{"formula": "rhombohedral Pd₃PtAl₃Si", "sg": "R3, no. 146", "xc": "r2SCAN meta-GGA", "net moment [μB/atom]": 0.00}
{"formula": "hexagonal Ta₂MoN₃", "sg": "P6̄, no. 174", "xc": "GGA-PBEsol", "remark": "without LO-TO splitting", "top optical phonon [cm-1]": 673}
{"formula": "orthorhombic lithium tetrahydrogallate", "sg": "Cmcm, no. 63", "xc": "r2SCAN meta-GGA", "computed band gap [eV]": 5.06}
{"formula": "CuFe2TiO6", "sg": "P1", "xc": "r2SCAN+U", "volume [Å³/atom]": 10.3}
{"formula": "CaTh3As4", "sg": "Pm-3m", "case": "element: Th", "xc": "PBEsol, harmonic", "root-mean-square displacement of Th along one axis at 298 K by PBEsol [Å]": 0.075}
{"formula": "K5AlO4", "sg": "I222", "xc": "r2SCAN+U ΔSCF, scaled to measurement", "estimated energy of Eu²⁺'s lowest 4f-5d absorption [eV]": 1.48}
{"formula": "tetragonal double perovskite strontium zinc tungstate", "xc": "HSE06 hybrid DFT", "computed band gap [eV]": 4.61}
{"formula": "bismuth sulphide", "case": "free-standing 2D crystal, two layers, parallel, S over S", "xc": "DFT-LDA", "ionization energy [eV]": 6.48}
{"formula": "tetragonal Co₃MnO₄", "sg": "I4/mmm, no. 139", "xc": "r2SCAN+U", "density [g/cm³]": 6.15, "energy above competing phases [meV/atom]": 16}
{"formula": "rhombohedral Hf₅C₂Ge₂Sn", "sg": "R3m, no. 160", "xc": "rSCAN", "remark": "doubtful: it includes the strain energy of another functional's geometry", "energy of formation [eV/atom]": -0.13}
{"formula": "rhombohedral ZnCS₃", "sg": "R3̄c, no. 167", "xc": "PBE+D4", "hole mass (harmonic mean over directions) [m_e]": 0.777}
{"formula": "monoclinic TiVF₆", "sg": "P2₁/c, no. 14", "xc": "r2SCAN+U fit to orders", "magnon bandwidth by the fit to orders [meV]": 58, "Curie-Weiss temperature by the fit to orders [K]": 47, "spin-wave stiffness by the fit to orders [meV Å²]": 34}
{"formula": "SmNbO4", "sg": "P21/c", "xc": "r2SCAN meta-GGA", "remark": "4f moments left out", "net moment [μB/atom]": 0.00}
{"formula": "monoclinic U₄BC₃", "sg": "C2/m, no. 12", "xc": "r2SCAN meta-GGA", "density [g/cm³]": 14.51, "energy above competing phases [meV/atom]": 4, "cohesive energy [eV/atom]": 6.72, "states at Fermi level [per eV per atom]": 0.76}
{"formula": "orthorhombic BaPtAs₂", "sg": "Cmcm, no. 63", "xc": "r2SCAN meta-GGA", "density [g/cm³]": 8.52, "energy above competing phases [meV/atom]": 27, "cohesive energy [eV/atom]": 4.33, "states at Fermi level [per eV per atom]": 0.32}
{"formula": "orthorhombic Li₃AlSb₂", "sg": "Ibam, no. 72", "xc": "r2SCAN+rVV10", "net moment [μB/atom]": 0.00}
{"formula": "hexagonal molybdenum(IV) selenide", "sg": "P6₃/mmc, no. 194", "xc": "AMSET (r2SCAN's bands fitted to HSE06's, with spin-orbit coupling)", "Seebeck coefficient with 10¹⁹ holes per cm³ at 300 K by AMSET [μV/K]": 309, "rate at which polar phonons scatter holes in the pure crystal at 300 K [per ps]": 1.9}
{"formula": "tetragonal Ca₂TiO₄", "sg": "P4₂/ncm, no. 138", "xc": "r2SCAN meta-GGA", "computed band gap [eV]": 2.58}
{"formula": "tetragonal lanthanum sulfobromide", "sg": "P4/nmm, no. 129", "xc": "HSE06@PBE", "computed band gap [eV]": 1.99}
{"formula": "tetragonal SrSnP", "sg": "P4/nmm, no. 129", "xc": "RPBE", "density of states within about 0.2 eV of the Fermi level [states/eV per atom]": 0.268}
{"formula": "CN", "sg": "Pnnm", "xc": "DFT-LDA", "depth of absorption at 30.4 nm by TDDFT [nm]": 12.7, "depth of absorption at 58.4 nm by TDDFT [nm]": 4.1, "reflectance at 30.4 nm by TDDFT [%]": 4.75, "reflectance at 58.4 nm by TDDFT [%]": 34.0}
{"formula": "hexagonal CoNi₅", "sg": "P6̄2m, no. 189", "case": "double counting: fixed, kelvin: 600", "xc": "PBEsol+DMFT at 600 K with a fixed double counting", "magnetic ions' share of the states at the poorer edge of the gap by DMFT, taken as 0 if there is no gap or a wide band sets it [%]": 0.0}
{"formula": "orthorhombic Lu₃InO₆", "sg": "Cmc2₁, no. 36", "xc": "HSE06 hybrid DFT", "computed least direct gap [eV]": 3.76}
{"formula": "tetragonal Rb₂LiLaI₆", "sg": "I4/m, no. 87", "xc": "r2SCAN+rVV10", "density [g/cm³]": 4.23, "cohesive energy [eV/atom]": 3.27}